Computed values

Compound; Space group; Functional; Result
Cr₃Hf₂Si; R3̄m, No. 166; r2SCAN meta-GGA; "average partial charge on hafnium by Bader partitioning 1.20 e; average partial charge on chromium by Bader partitioning -0.35 e; average partial charge on silicon by Bader partitioning -1.35 e"
CaMnOSe; Pca2₁, No. 29; r2SCAN meta-GGA; "average partial charge on calcium by Bader partitioning 1.52 e; average partial charge on manganese by Bader partitioning 1.34 e; average partial charge on oxygen by Bader partitioning -1.42 e; average partial charge on selenium by Bader partitioning -1.44 e"
B₂V₄Zr; Cmmm, No. 65; r2SCAN meta-GGA; "average partial charge on zirconium by Bader partitioning 1.63 e; average partial charge on vanadium by Bader partitioning 0.30 e; average partial charge on boron by Bader partitioning -1.42 e"
Al₂GeLa₂S₈; Cmc2₁, No. 36; r2SCAN meta-GGA; "average partial charge on lanthanum by Bader partitioning 2.01 e; average partial charge on aluminum by Bader partitioning 2.35 e; average partial charge on germanium by Bader partitioning 1.45 e; average partial charge on sulfur by Bader partitioning -1.27 e"
C₁₀H₁₀FeN₄O₁₀; P1̄, No. 2; r²SCAN+rVV10; "average partial charge on iron by Bader partitioning 1.49 e; average partial charge on carbon by Bader partitioning 1.10 e; average partial charge on oxygen by Bader partitioning -1.25 e; average partial charge on nitrogen by Bader partitioning -1.32 e; average partial charge on hydrogen by Bader partitioning 0.53 e"
KNaO₄S; P3m1, No. 156; r2SCAN meta-GGA; "average partial charge on potassium by Bader partitioning 0.88 e; average partial charge on sodium by Bader partitioning 0.91 e; average partial charge on sulfur by Bader partitioning 4.07 e; average partial charge on oxygen by Bader partitioning -1.47 e"
AlCa₂GaO₅; Cmc2₁, No. 36; r2SCAN meta-GGA; "average partial charge on calcium by Bader partitioning 1.57 e; average partial charge on gallium by Bader partitioning 1.93 e; average partial charge on aluminum by Bader partitioning 2.56 e; average partial charge on oxygen by Bader partitioning -1.52 e"
Ca₂SnTe₄; Pnma, No. 62; r²SCAN+rVV10; "average partial charge on calcium by Bader partitioning 1.48 e; average partial charge on tin by Bader partitioning 0.85 e; average partial charge on tellurium by Bader partitioning -0.95 e"
C12H10MnN4O10; C2/c; r²SCAN+rVV10; "average partial charge on manganese by Bader partitioning 1.57 e; average partial charge on carbon by Bader partitioning 0.98 e; average partial charge on oxygen by Bader partitioning -1.27 e; average partial charge on nitrogen by Bader partitioning -1.31 e; average partial charge on hydrogen by Bader partitioning 0.46 e"
Br₄OU; I4/m, No. 87; r²SCAN+rVV10; "average partial charge on uranium by Bader partitioning 2.56 e; average partial charge on oxygen by Bader partitioning -1.02 e; average partial charge on bromine by Bader partitioning -0.38 e"
B₂Co₅SiZn₂; P4/mbm, No. 127; r2SCAN meta-GGA; "average partial charge on cobalt by Bader partitioning -0.17 e; average partial charge on zinc by Bader partitioning 0.55 e; average partial charge on silicon by Bader partitioning 0.38 e; average partial charge on boron by Bader partitioning -0.32 e"
Ce₂Hf₂O₅Se₂; I4/mmm, No. 139; r2SCAN meta-GGA; "average partial charge on cerium by Bader partitioning 1.95 e; average partial charge on hafnium by Bader partitioning 2.67 e; average partial charge on oxygen by Bader partitioning -1.36 e; average partial charge on selenium by Bader partitioning -1.21 e"
AgAlIn₂; R3m, No. 160; r2SCAN meta-GGA; "average partial charge on silver by Bader partitioning -0.72 e; average partial charge on indium by Bader partitioning -0.06 e; average partial charge on aluminum by Bader partitioning 0.85 e"
OSrTeZn; Cmc2₁, No. 36; r2SCAN meta-GGA; "average partial charge on strontium by Bader partitioning 1.54 e; average partial charge on zinc by Bader partitioning 0.96 e; average partial charge on oxygen by Bader partitioning -1.36 e; average partial charge on tellurium by Bader partitioning -1.14 e"
AuSc₂Zn; Fm3̄m, No. 225; r2SCAN meta-GGA; "average partial charge on scandium by Bader partitioning 1.58 e; average partial charge on gold by Bader partitioning -2.16 e; average partial charge on zinc by Bader partitioning -0.99 e"
Li₂O₂; P6̄2m, No. 189; r2SCAN meta-GGA; "average partial charge on lithium by Bader partitioning 0.89 e; average partial charge on oxygen by Bader partitioning -0.89 e"